DFT results

| Formula | Symmetry | Case | Theory | Result |
|---|---|---|---|---|
| GeTi₄C₄Sn | I-4, tetragonal | - | HSE06 hybrid DFT | calculated E_gap 1.00 eV |
| wurtzite GaN | P63mc | V on Ga's site | the study of a defect (r2SCAN, against HSE06's band edges) | defect formation energy (DFE) with E_F at the center of the band gap, under defect-favoring growth conditions 1.07 eV |
| MgIn₂Te₄ | I-4, tetragonal | - | r2SCAN+rVV10 | one-dimensional rms displacement of Mg atoms at 0 K 0.063 angstrom; one-dimensional rms displacement of In atoms at 0 K 0.044 angstrom; one-dimensional rms displacement of Te atoms at 0 K 0.043 angstrom |
| Pr(SO₄)Cl | P2₁/c, monoclinic | - | r2SCAN meta-GGA | average Bader charge of Pr 2.35 e; average Bader charge of S 4.11 e; average Bader charge of Cl -0.72 e; average Bader charge of O -1.43 e |
| Pd₅Ga | C2/m, monoclinic | - | r2SCAN meta-GGA | real relative permittivity (n² − k²) at 633 nm -9.5; imaginary relative permittivity (2nk) at 633 nm 19 |
| Cs₂NaInBi₂ | Ibam, orthorhombic | - | r2SCAN+rVV10 shifted to the HSE06 gap | n (E ∥ a, λ = 589 nm) 3.52; RI at 589 nm (along b) 3.24; refractive index along the c axis at 589 nm 4.05 |
| AgCuZrS₃ | Pnma, orthorhombic | - | r2SCAN meta-GGA | density-of-states mass of conduction electrons 2.7 mₑ; N_C (300 K) 1.1e+20 cm^-3; E_CB2 − E_CB1 0.00 eV; hole eff. mass 0.75 mₑ; m_dh* 1.8 mₑ; effective DOS N_v (T = 300 K) 6.3e+19 cm^-3 |
| Pd8In2As | Immm | - | r2SCAN meta-GGA | In-site V_zz -5.19 ×10²¹ V/m²; η of the EFG at In 0.15; abs(C_Q) for In 97.0 MHz; highest zero-field quadrupole resonance frequency of the In nuclei 16.1 MHz; As-site V_zz 11.6 ×10²¹ V/m²; η of the EFG at As 0.52 |